Simulation summary

Q: What does PBEsol+DMFT at 600 K, paramagnetic give for MnLiS2 (space group #12) (kelvin: 600)?
A: The gap of the paramagnet by DMFT is 0.5 eV, the paramagnet's largest lasting local moment along one axis by DMFT is 4.0 μB and the largest instantaneous local moment along one axis by DMFT is 4.14 μB.